Computed values

Calculations on the (001) surface of Nb7B4C4 [Immm] (ending in NbC over NbC and Nb) with DFT-r2SCAN yield a mean tensile surface stress (τ_11 + τ_22)/2 of 2.8 N/m.
Calculations on the (110) surface plane of Heusler Ni2NbAl (Ni2NbAl termination above Ni2NbAl) with DFT-r2SCAN yield a mean tensile surface stress (τ_11 + τ_22)/2 of 3.0 N/m.
Calculations on the (100) surface plane of Heusler Rh2MnGe (half a plane of MnGe termination above 2 Rh) with DFT-r2SCAN yield a mean tensile surface stress (τ_11 + τ_22)/2 of 2.8 N/m.
With DFT-r2SCAN, we obtain for the (001) surface of Ba2ZnN2 [I4/mmm] (ending in Ba over N) a mean tensile surface stress (τ_11 + τ_22)/2 of 1.1 N/m.
Calculations on the (100) surface plane of Ni-Pd compound NiPd5 [P4/mmm] (half a plane of NiPd2 termination above 3 Pd) with DFT-r2SCAN yield a mean tensile surface stress (τ_11 + τ_22)/2 of 1.6 N/m.
Calculations on the (010) surface plane of TiGeSi [C2/c] (Ge termination above Ti) with DFT-r2SCAN yield a mean tensile surface stress (τ_11 + τ_22)/2 of 1.4 N/m.
With DFT-r2SCAN, we obtain for the (110) surface plane of cadmium zinc oxide CdZn3O4 [Pmn21] (CdO termination above ZnO) a mean tensile surface stress (τ_11 + τ_22)/2 of -0.5 N/m.
With DFT-r2SCAN, we obtain for the (100) surface plane of Ba-Au-Al compound BaAu2Al [Pnma] (Au termination above Au and Ba) a mean tensile surface stress (τ_11 + τ_22)/2 of 0.2 N/m.
Calculations on the (011) surface plane of NbPS [Immm] (S termination above P) with DFT-r2SCAN yield a mean tensile surface stress (τ_11 + τ_22)/2 of 3.4 N/m.
With DFT-r2SCAN, we obtain for the (010) surface plane of cesium potassium molybdenum oxide CsKMo3O10 [P-1] (K termination above O) a mean tensile surface stress (τ_11 + τ_22)/2 of 0.1 N/m.
With DFT-r2SCAN, we obtain for the (100) surface plane of Er-Ni-Au compound ErNi4Au [F-43m] (half a plane of Au termination above 2 Ni) a mean tensile surface stress (τ_11 + τ_22)/2 of 1.3 N/m.
With r²SCAN+rVV10, we obtain for the (010) surface plane of yttrium magnesium indium telluride YMgInTe3 [Cmcm] (In termination above 2 Te) a mean tensile surface stress (τ_11 + τ_22)/2 of 0.2 N/m.
Calculations on the (20-1) surface plane of Hf-Au-In compound HfAu4In [C2/m] (half a plane of Au2In termination above HfAu2) with DFT-r2SCAN yield a mean tensile surface stress (τ_11 + τ_22)/2 of 1.6 N/m.
Calculations on the (010) surface plane of manganese iridium telluride MnIr2Te6 [C2/m] (MnIr2Te6 termination above MnIr2Te6) with DFT-r2SCAN yield a mean tensile surface stress (τ_11 + τ_22)/2 of -0.2 N/m.
With DFT-r2SCAN, we obtain for the (11-20) surface plane of hexagonal gadolinium indate (O termination above 2 O, 3 In, 2 O, O and Gd6O6) a mean tensile surface stress (τ_11 + τ_22)/2 of 1.0 N/m.